Computed values

CaMg2Au2 (I4/mmm)
functional: DFT-PBEsol
unit cell volume (10 atoms): 218.7 Å³
volume per atom: 21.87 Å³

RhPdZn2 (P4/mmm)
functional: PET-OMAD-S (machine-learned potential)
volume of the conventional unit cell (Z = 1): 53.37 Å³
volume per atom: 13.34 Å³

Ti$_3$Pt (Pm-3m)
functional: rMS-RPBEl
volume of the conventional unit cell: 64.85 Å³
number of formula units Z: 1

ZrPdAl$_2$ (Pnma)
functional: DFT-r2SCAN
volume of the unit cell (16 atoms): 270.9 Å³

Li$_2$Cu$_3$S$_3$ (P-6m2)
functional: DFT-r2SCAN
unit cell volume: 261.4 Å³
number of formula units Z: 2

SnCd2HgS4 (I-42m)
functional: DFT-PBEsol
unit-cell volume (16 atoms): 429.8 Å³

Ti$_2$CN (R-3m)
functional: DFT-PBE
unit cell volume (hexagonal axes, 12 atoms): 118.5 Å³

Ba$_2$Cr$_2$Se$_3$S (Pm)
functional: DFT-PBE
unit-cell volume: 223.2 Å³
number of atoms in the cell: 8
volume per atom: 27.90 Å³

BaSbAsP (C2)
functional: vdW-DF3-opt2
volume of the conventional unit cell: 455.3 Å³
number of formula units Z: 4

MnWP$_2$ (P6$_3$/mmc)
functional: SevenNet-0 (machine-learned potential)
unit cell volume: 104.0 Å³
number of formula units Z: 2

YAu$_2$ (I4/mmm)
functional: B3LYP
volume of the conventional unit cell: 132.1 Å³
number of atoms in the cell: 6

Na2HgGe2S6 (Cc)
functional: DFT-r2SCAN
unit cell volume: 1076 Å³
number of atoms in the cell: 44

SnGeSi$_4$ (Imm2)
functional: DFT-r2SCAN
conventional cell volume (Z = 2): 270.9 Å³

CsAu$_2$Cl$_3$ (Cmcm)
functional: DFT-PBEsol
unit cell volume: 695.5 Å³
number of formula units Z: 4

ordered SiSe$_{1.75}$S$_{0.25}$ (P3m1)
functional: HSE06+D3
cell volume (12 atoms): 254.4 Å³

ZnY$_2$ (P4/mmm)
functional: DFT-PBEsol
conventional cell volume: 149.7 Å³
number of atoms in the cell: 6

MnNi$_3$ (Pm-3m)
functional: optB88-vdW
cell volume V (Z = 1): 44.79 Å³

C$_{10}$H$_4$F$_2$O$_2$Se (Pnma)
functional: r²SCAN+rVV10
volume of the conventional unit cell: 853.4 Å³
number of formula units Z: 4

Sr$_2$Au$_2$Bi (Cmmm)
functional: r²SCAN+SOC
unit cell volume: 285.0 Å³
number of formula units Z: 2

NbW (Cmmm)
functional: MACE-MPA-0 (machine-learned potential)
unit-cell volume: 68.03 Å³
number of formula units Z: 2

GaGeSbSe4 (I-4m2)
functional: DFT (LDA)
conventional cell volume (14 atoms): 319.0 Å³

KGe$_5$Br$_{11}$ (C2/m)
functional: r²SCAN+rVV10
unit-cell volume (Z = 2): 1086 Å³

Ba$_2$Mg$_2$Hg (I4/mmm)
functional: DFT-r2SCAN
unit cell volume: 377.9 Å³
number of formula units Z: 2

K$_2$BrClF$_2$ (Fmm2)
functional: DFT-PBEsol
conventional cell volume (24 atoms): 541.4 Å³